{"formula": "Mg1 Ni4 Sc3", "sg": "R-3m, #166", "xc": "r2SCAN", "volume of the unit cell (hexagonal axes) [Å³]": 364.3, "number of atoms in the cell": 24}
{"formula": "Ga2 Li1 Nb1", "sg": "P4/mmm, #123", "xc": "r2SCAN", "volume of the unit cell [Å³]": 60.08, "number of formula units Z": 1}
{"formula": "Cd8 Se1 Te7", "sg": "F-43m, #216", "xc": "r²SCAN+rVV10", "volume of the unit cell [Å³]": 2164, "number of atoms in the cell": 64}
{"formula": "B1 Ir1 Os5 Ta2", "sg": "P4/nmm, #129", "xc": "PBE", "volume of the unit cell (Z = 2) [Å³]": 256.9, "volume per atom [Å³]": 14.27}
{"formula": "AuCuBr2", "sg": "P-4m2", "xc": "PBE+D4", "volume of the unit cell (4 atoms) [Å³]": 92.97, "volume per atom [Å³]": 23.24}
{"formula": "Al2 N5 Sc3", "sg": "C2/m, #12", "xc": "PBE", "volume of the unit cell [Å³]": 207.9, "number of formula units Z": 2, "volume per atom [Å³]": 10.39}
{"formula": "Mg1 Te4 Zn3", "sg": "P3m1, #156", "xc": "HSE06", "volume of the unit cell (8 atoms) [Å³]": 241.4}
{"formula": "Be1 Te2 Zn1", "sg": "Pmn21, #31", "xc": "MS0", "volume of the unit cell [Å³]": 201.3, "number of formula units Z": 2}
{"formula": "As1 Ba3 H3 Mg3 N2", "sg": "R3, #146", "xc": "r2SCAN", "volume of the unit cell (hexagonal axes, 36 atoms) [Å³]": 680.3, "volume per atom [Å³]": 18.90}
{"formula": "B1 N1 O1 Sr1", "sg": "P21/c, #14", "xc": "r2SCAN", "volume of the unit cell (48 atoms) [Å³]": 613.0, "volume per atom [Å³]": 12.77}
{"formula": "Ti6InGa2", "sg": "P42/mnm", "xc": "r2SCAN", "volume of the unit cell (18 atoms) [Å³]": 307.6}
{"formula": "Ga4 N1 P2 Sb1", "sg": "Pmm2, #25", "xc": "r2SCAN", "volume of the unit cell (8 atoms) [Å³]": 156.2, "volume per atom [Å³]": 19.52}
{"formula": "Mg2HgZn2Se5", "sg": "I-4m2", "xc": "PBEsol", "volume of the unit cell [Å³]": 502.5, "number of formula units Z": 2}
{"formula": "Ag1 Ba1 Er1 Se3", "sg": "Cmcm, #63", "xc": "r2SCAN", "volume of the unit cell [Å³]": 643.9, "number of atoms in the cell": 24}
{"formula": "Ba3SrBi4O10", "sg": "Pmc21", "xc": "r2SCAN", "volume of the unit cell [Å³]": 757.7, "number of formula units Z": 2, "volume per atom [Å³]": 21.05}
{"formula": "Ag1 Ir3", "sg": "Cmmm, #65", "xc": "PBE", "volume of the unit cell (Z = 2) [Å³]": 120.9}
{"formula": "RuGa2", "sg": "Fddd", "xc": "r2SCAN", "volume of the unit cell (Z = 8) [Å³]": 336.2}
{"formula": "Br6 Rb2 Se1", "sg": "Fm-3m, #225", "xc": "r²SCAN+rVV10", "volume of the unit cell (36 atoms) [Å³]": 1146}
{"formula": "CaCu2Ge2", "sg": "I4/mmm", "xc": "PBE", "volume of the unit cell (10 atoms) [Å³]": 179.0}
{"formula": "MgCu2-type ScAl2", "xc": "PBE", "volume of the unit cell (24 atoms) [Å³]": 436.8}
{"formula": "fcc Ir", "sg": "Fm-3m", "xc": "PBE", "volume of the unit cell (4 atoms) [Å³]": 58.00}
{"formula": "magnesium indium telluride (MgIn2Te4)", "sg": "I-4, #82", "xc": "r²SCAN+rVV10", "volume of the unit cell [Å³]": 492.5, "number of formula units Z": 2}
{"formula": "La2Sc2Si2N", "sg": "I4/mmm", "xc": "r2SCAN", "volume of the unit cell [Å³]": 307.0, "number of formula units Z": 2}
{"formula": "Ba4Sb3AsO14", "sg": "C2/m", "xc": "SevenNet-l3i5 (machine-learned potential)", "volume of the unit cell (Z = 2) [Å³]": 658.8}
{"formula": "copper germanide (Cu3Ge)", "sg": "I4/mmm, #139", "xc": "r2SCAN", "volume of the unit cell (8 atoms) [Å³]": 98.93}
{"formula": "SnO2", "sg": "C2/m", "xc": "r2SCAN", "volume of the unit cell [Å³]": 229.8, "number of formula units Z": 6, "volume per atom [Å³]": 12.77}
{"formula": "TaWSe3Te", "sg": "P3m1", "xc": "LDA", "volume of the unit cell [Å³]": 128.2, "number of atoms in the cell": 6, "volume per atom [Å³]": 21.36}
{"formula": "Mo1 S6 Sn1 Ta1", "sg": "P3m1, #156", "xc": "r²SCAN+rVV10", "volume of the unit cell (Z = 1) [Å³]": 180.8, "volume per atom [Å³]": 20.09}
{"formula": "Ga2AlN3", "sg": "Cmc21", "xc": "HSE06", "volume of the unit cell [Å³]": 264.7, "number of atoms in the cell": 24, "volume per atom [Å³]": 11.03}
{"formula": "half-Heusler TiIrAs", "xc": "optB88-vdW", "volume of the unit cell [Å³]": 211.6, "number of formula units Z": 4, "volume per atom [Å³]": 17.64}
{"formula": "F1 Ge1 Sr1", "sg": "R-3m, #166", "xc": "PET-MAD-S 1.6 (machine-learned potential)", "volume of the unit cell (hexagonal axes) [Å³]": 373.8, "number of formula units Z": 6}
{"formula": "C4H6O2", "sg": "Fdd2, #43", "xc": "PET-OMAD-S+D3(BJ) (machine-learned potential)", "volume of the unit cell (Z = 8) [Å³]": 832.3}